Calculated properties

MgS in F-43m | PBEsol | ν (Hill average) 0.359 | polycrystalline longitudinal elastic wave velocity v$_l$ 6.313 km s⁻¹ | polycrystalline shear wave velocity 2.962 km s⁻¹ | θ$_D$ from the mean sound velocity 351.5 K
CsB$_4$CN$_3$ in P6$_3$/mmc | r2SCAN | magnetic moment per atom 0.00 μ_B/atom
FeCoNi2 in P-3m1 | PBE | free-carrier plasma energy in the c direction 4.942 eV | directionally averaged resistivity–mean free path product 6.402 10⁻¹⁶ Ω m² | in-plane ρλ product 5.349 10⁻¹⁶ Ω m² | product of resistivity and electron mean free path along the c direction 10.56 10⁻¹⁶ Ω m²
Hf2Zr2WC5 in R-3m, +1% biaxial strain in the (0001) plane, other dimensions held | PBEsol | calculated E$_{gap}$ 0.00 eV
rock-salt ScSe, under uniaxial strain of +1.5% in the [110] direction, other dimensions fixed | PBEsol | calculated E$_{gap}$ 0.00 eV
LuSF in P4/nmm | HSE06 | calculated lowest direct bandgap 2.35 eV
SnSSe, sheet, two layers, parallel, S over S | PBE+D3(BJ) | interlayer binding energy of the bilayer 0.329 J/m²
BN in P3$_1$12, (0001) surface plane | r2SCAN+D4 | surface IP 5.95 eV
CuCrF4 in Cmmm | PBE | cell volume per atom 12.8 A^3/atom
PdTe$_2$ in P-3m1 | SevenNet-0 (machine-learned potential) (remark: without LO-TO splitting) | highest phonon wavenumber at q = 0 (without LO–TO splitting) 122 cm⁻¹
Tl$_2$AcSr in Amm2 | linear response in PBEsol | electron-phonon coupling constant λ 0.81
Be$_4$Ni$_5$P in C2/m | r2SCAN | cell volume per atom 9.1 A^3/atom
RaCl$_2$O$_4$ in C2/m | r2SCAN | E$_f$ -0.87 eV atom⁻¹
Au4Ti5N4 in R-3m | r2SCAN | crystallographic density D$_x$ 11.01 g cm⁻³ | energy relative to competing phases 23 meV/atom | E$_{coh}$ 5.62 eV atom⁻¹ | density of states at the Fermi level 0.43 per eV per atom
PbYCl5 in C2 | r2SCAN+rVV10 | crystallographic density D$_x$ 4.51 g cm⁻³ | energy relative to competing phases 20 meV/atom | E$_{coh}$ 4.15 eV atom⁻¹
Li5CuBi2 in I-42d | r2SCAN+rVV10 | crystallographic density D$_x$ 6.05 g cm⁻³ | E$_{coh}$ 2.62 eV atom⁻¹